DFT (PBE) run on HfTi3VN5 (R3m, rhombohedral) finished: volume of the conventional unit cell (hexagonal axes) = 295.6 Å³, number of formula units Z = 3
DFT-LDA run on Al2TaNbSe8 (Immm) finished: volume of the unit cell (24 atoms) = 528.5 Å³, volume per atom = 22.02 Å³
DFT (r2SCAN) run on Sc7Au2Se2 (Imm2, orthorhombic) finished: unit cell volume (22 atoms) = 468.2 Å³
DFT (PBE) run on SnSi (I2_12_12_1, orthorhombic) finished: conventional cell volume = 441.1 Å³, number of formula units Z = 8, volume per atom = 27.57 Å³
PBEsol+D3(BJ) run on In2Ga2Se3Te (Pm, monoclinic) finished: conventional cell volume = 217.6 Å³, number of atoms in the cell = 8
r2SCAN+rVV10 run on K2Ag8MnAl5F28 (P2, monoclinic) finished: unit-cell volume (Z = 1) = 558.4 Å³
DFT-LDA run on B1 scandium antimonide finished: unit-cell volume (Z = 4) = 188.9 Å³
DFT (r2SCAN) run on Cs2Nb3Se6 (P6_3/mcm, hexagonal) finished: conventional cell volume = 594.0 Å³, number of formula units Z = 2, volume per atom = 27.00 Å³